When Pt8GeSi7 (#6) is calculated with DFT (PBE), the volume of the conventional unit cell (16 atoms) is 249.3 Å³.
We ran DFT (PBEsol) on Hg2PbSeTe2 (#44) and found that its cell volume V (Z = 2) is 433.4 Å³.
We ran DFT (LDA) on AlTiSc2C (#123) and found that its cell volume is 80.15 Å³ and its number of atoms in the cell is 5.
We ran PET-OMat-S (machine-learned potential) on VTaC2 (#123) and found that its unit cell volume is 41.19 Å³, its number of atoms in the cell is 4 and its volume per atom is 10.30 Å³.